DFT results

[r²SCAN+U and HSE06] MnHfO₃ [R3̄, rhombohedral]: highest polar longitudinal frequency = 677 cm-1
[r²SCAN] NdNiSi₂ [Cmcm, orthorhombic]: states at the Fermi level = 0.40 per eV per atom
[r²SCAN+SOC] Pt₂GeO₆ [C2/m, monoclinic], holes: highest power factor over relaxation time (300 K) = 15 ×10¹⁰ W/(m K² s), highest power factor over relaxation time (600 K) = 27 ×10¹⁰ W/(m K² s), highest power factor over relaxation time (900 K) = 30 ×10¹⁰ W/(m K² s)
[r²SCAN] HgBeSe₂ [Pna2₁, orthorhombic]: elastic constant (C44) = 25.3 GPa, elastic constant (C55) = 23.6 GPa, elastic constant (C66) = 28.7 GPa
[r²SCAN] Sr2CaSbO6 [P21/c]: states at the Fermi level per eV per atom of its element (Sr 4d) = 0.050, states at the Fermi level per eV per atom of its element (Ca 3d) = 0.031, states at the Fermi level per eV per atom of its element (Sb 5s) = 0.001, states at the Fermi level per eV per atom of its element (Sb 5p) = 0.003, states at the Fermi level per eV per atom of its element (O 2p) = 0.70
[r²SCAN] Mn2Cu3Au4 [C2/m]: net moment = 0.96 μB/atom
[r²SCAN+rVV10] C₁₈H₁₄F₄I₂N₂S₂ [P1̄, triclinic]: energy of formation = -0.21 eV/atom
[r²SCAN] CuTaF₆ [I4/m, tetragonal]: quadrupole coupling size (Ta) = 48.9 MHz, highest NQR line (Ta) = 10.5 MHz
[r²SCAN with HSE06 band edges] magnesium aluminium oxide spinel [Fd3̄m, cubic] (remark: only lower bounds): p type limit above valence band = 2.44 eV
[PBEsol] Mg₄Cd₂STe₅ [P3m1, trigonal]: density of states within about 0.4 eV of the Fermi level = 0.156 states/eV per atom
[LDA] ordered YAl₀.₅In₀.₅I₄ [P1̄, triclinic] (remark: doubtful: it includes the strain energy of another functional's geometry): energy of formation = -1.33 eV/atom
[r²SCAN+rVV10] Y₅As₄Te [Immm, orthorhombic]: reflectance (450 nm) = 36 %, reflectance (550 nm) = 35 %, reflectance (633 nm) = 32 %, reflectance (650 nm) = 32 %
[r²SCAN] LaPd2Sn2 [I4/mmm]: volume = 23.1 Å³/atom
[HSEsol] Ca2Ru4Ge2AsP [Amm2]: volume = 16.9 Å³/atom
[r²SCAN] V5Mn4Ga [P4/mmm]: electrons per atom (filled shells, V 3d) = 3.9, band centre from the Fermi level (filled shells, V 3d) = -1.84 eV, electrons per atom (filled shells, Mn 3d) = 5.8, band centre from the Fermi level (filled shells, Mn 3d) = -2.44 eV, electrons per atom (filled shells, Ga 4s) = 1.2, band centre from the Fermi level (filled shells, Ga 4s) = -7.09 eV
[r²SCAN+rVV10 shifted to the HSE06 gap] GeP2Se6 [R3]: refractive index at 589 nm (across c) = 3.35, refractive index at 589 nm (along c) = 3.06
[PBEsol] Mg2Cd3Se4Te [Imm2]: mean electron mass = 0.11 m_e
[r²SCAN] Y₂ZnSn [P2₁/m, monoclinic]: nearest neighbours (Zn–Sn) = 2.75 Å, nearest neighbours (Y–Zn) = 3.07 Å
[r²SCAN+rVV10 with HSE06 band edges] film of Mg₂Si(111) [Fm3̄m] on VFeSb(110) [F4̄3m]: valence offset (film less substrate) = 0.18 eV, conduction offset (film less substrate) = -0.72 eV
[r²SCAN+SOC] Nb₅W₃ [Cmmm, orthorhombic]: volume = 17.1 Å³/atom
[r²SCAN+rVV10] Nb(111) [Im3̄m] deposited on Fe₃Al₂Si₃(001) [P1̄]: shortest distance across = 2.45 Å, interface dipole = -0.64 eV
[RPA, on RPBE's structures] Ag3Au5In [C2/m], (001) surface, sites: 1: adsorption energy of OH in the RPA = 0.54 eV
[r²SCAN] BaSrScGaO₅ [Cc, monoclinic]: density = 5.25 g/cm³, energy above competing phases = 9 meV/atom, cohesive energy = 5.82 eV/atom
[r²SCAN] AcCuGa₆ [P4/mmm, tetragonal]: states at the Fermi level per eV per atom of its element (Ac 6d) = 0.21, states at the Fermi level per eV per atom of its element (Ac 5f) = 0.11, states at the Fermi level per eV per atom of its element (Cu 3d) = 0.039, states at the Fermi level per eV per atom of its element (Ga 4s) = 0.044, states at the Fermi level per eV per atom of its element (Ga 4p) = 0.15